Calculated properties

| compound | space group | case | functional | remark | result |
|---|---|---|---|---|---|
| Nb₄Pt | No. 12 | - | r²SCAN | - | states at the Fermi level 0.76 per eV per atom |
| Cu₁₂ZnAl₃ | No. 123 | - | r²SCAN | - | bulk modulus 150 GPa |
| CsTlTe2 | I4/mcm | - | r2SCAN + SOC | - | valence spin splitting 0.00 meV; valence spin splitting coefficient α 0.00 eV Å; conduction spin splitting 0.00 meV; conduction spin splitting coefficient α 0.00 eV Å |
| ordered Hf₀.₅Zr₄.₅Al | No. 123 | - | r²SCAN | - | states at the Fermi level per eV per atom of its element (Hf 5d) 0.95; states at the Fermi level per eV per atom of its element (Zr 4d) 0.94; states at the Fermi level per eV per atom of its element (Al 3p) 0.33 |
| SrScZrPt₂ | No. 119 | - | r²SCAN | - | elastic constant (C11) 128 GPa; elastic constant (C12) 89.3 GPa; elastic constant (C13) 76.0 GPa; elastic constant (C33) 122 GPa; elastic constant (C44) 28.0 GPa; elastic constant (C66) 41.8 GPa |
| VAs | I41md | - | MS1 | - | formation energy -0.52 eV per atom |
| TlFePuO₆ | No. 163 | - | r2SCAN shifted to the HSE06 gap | - | calculated onset above band gap 0.04 eV; onset of direct absorption at 10 per μm 2.25 eV; direct absorption at 589 nm 0.00 per μm; efficiency of an ideal solar cell 0.5 μm thick by direct absorption 17.6 % |
| KIn₂NpI₆ | No. 146 | - | r2SCAN+U | - | nearest neighbours (Np–I) 3.12 Å; nearest neighbours (In–I) 3.43 Å; nearest neighbours (K–I) 3.47 Å |
| Hg2Zn8S2Te5Se3 | C2 | - | LDA | - | calculated band gap 0.55 eV |
| ordered Mg₀.₂Zn₀.₈Se | No. 119 | -3% biaxial strain in the (001) plane | r²SCAN | - | static dielectric constant 8.7 |
| La₂UPuN₆ | No. 14 | - | r²SCAN | - | energy above hull 31 meV/atom; cohesive energy 6.02 eV/atom; density 9.22 g/cm³; formation energy with spin-orbit coupling -1.551 eV/atom |
| Y2Ni3IrGe4 | P-4m2 | - | r²SCAN | - | mean Bader charge (Y) 1.75 e; mean Bader charge (Ni) -0.48 e; mean Bader charge (Ir) -1.16 e; mean Bader charge (Ge) -0.23 e |
| β-Si₃N₄ | - | vacancy on the N sublattice adjacent to C on the Si site | r²SCAN | C_Si–v_N can rearrange into a lower defect | metastable transition level above valence band (+3/+2) 0.46 eV; metastable transition level above valence band (+2/+1) -0.18 eV |
| C₁₅H₁₀ClNO₄S | No. 2 | - | r2SCAN+rVV10 | - | field gradient Vzz (N) -10.8 ×10²¹ V/m²; field gradient's asymmetry (N) 0.29; quadrupole coupling size (N) 5.31 MHz; highest NQR line (N) 4.37 MHz; field gradient Vzz (S) 4.37 ×10²¹ V/m²; field gradient's asymmetry (S) 0.26 |
| Ir₅PtAl₆ | No. 65 | Ir-193 Mossbauer data | r²SCAN | - | mean isomer shift against Ir metal -0.36 mm/s |
| Ba₃ReO₅Cl₂ | No. 63 | - | r2SCAN shifted to the HSE06 gap | - | refractive index at long wavelengths 1.85; electronic permittivity 3.44; refractive index at 589 nm 1.89; birefringence at long wavelengths 0.030; birefringence at 589 nm 0.040; onset of direct absorption at 1 per μm 2.68 eV |
| Na5Er4Si4O16F | I-4 | - | r²SCAN | - | formation energy -3.23 eV per atom |
| CaSc₂In₃ | No. 123 | Ba on the Ca site, 1 in 4 | GGA-PBEsol | - | density of states within about 0.4 eV of the Fermi level 0.709 states/eV per atom |
| ZrCuAs₂ | No. 139 | - | r²SCAN | - | mean interband ε2 from 800 to 2500 nm 40 |
| Rb2KCeBr6 | P21/c | - | r2SCAN+U | - | quadrupole coupling size (K) 0.544 MHz; highest NQR line (K) 0.294 MHz |
| SrAu4Zn2 | I4/mmm | - | r²SCAN | - | absorption of a small sphere in water (400 to 700 nm) 19 μm²/μm³; absorption of a small sphere in water (700 to 1350 nm) 4.7 μm²/μm³ |
| ZrCrGe | No. 139 | - | BEEF-vdW | not the ground state; doubtful: it includes the strain energy of another functional's geometry | formation energy -0.44 eV per atom |
| ordered In₀.₅Al₀.₅P₀.₅As₀.₅ | No. 160 | - | GGA-PBEsol | - | shear modulus (Hill average) 35.16 GPa; Young's modulus (Hill average) 90.22 GPa; elastic constant C11 123.7 GPa; elastic constant C12 46.34 GPa; elastic constant C13 38.04 GPa |
| K3Y3ThTe8 | R-3m | - | r2SCAN+rVV10 | - | energy above hull 14 meV/atom; cohesive energy 4.42 eV/atom; density 4.85 g/cm³; formation energy with spin-orbit coupling -1.598 eV/atom |
| Cd₆SiTe₈ | No. 216 | - | r2SCAN+rVV10 | - | density 5.69 g/cm³; energy above competing phases 66 meV/atom; cohesive energy 2.55 eV/atom |
| NaTlZn₂P₂ | No. 164 | - | r²SCAN | - | formation energy -0.35 eV per atom |
| Ta₃S₂ (010)/cubic ZnS (110) | - | - | r2SCAN+rVV10 with HSE06 band edges | this method failed a lab check: a barrier's change between two metals on one substrate | electron barrier 1.59 eV; hole barrier 1.81 eV |
| Ce₂O₃ | No. 164 | - | TM | - | density of states within about 0.4 eV of the Fermi level 1.256 states/eV per atom; spin polarisation near the Fermi level 90.16 %; largest spin moment on one atom 0.917 μB |
| Cs₂CeThSe₄ | No. 10 | - | r2SCAN+rVV10 | - | formation energy -1.90 eV per atom |
| ZrFeAl₅ | No. 123 | - | r²SCAN | - | interband ε2 (0.5 eV) 46; interband ε2 (0.75 eV) 24; interband ε2 (1 eV) 24; interband ε2 (1.25 eV) 23; interband ε2 (1.5 eV) 23; interband ε2 (2 eV) 17 |
| HfPd3Au2 | Cmmm | - | r²SCAN | - | electrons per atom (filled shells, Hf 5d) 2.8; band centre from the Fermi level (filled shells, Hf 5d) -3.60 eV; electrons per atom (filled shells, Pd 4d) 9.3; band centre from the Fermi level (filled shells, Pd 4d) -3.10 eV; electrons per atom (filled shells, Au 5d) 9.6; band centre from the Fermi level (filled shells, Au 5d) -4.78 eV |
| BaRuIrSi₂ | No. 119 | Ru-99 Mossbauer data | r²SCAN | - | isomer shift against Ru metal (Ru) -0.39 mm/s; quadrupole coupling (Ru) 0.32 mm/s; field gradient Vzz (Ru) 4.08 ×10²¹ V/m²; field gradient's asymmetry (Ru) 0.00 |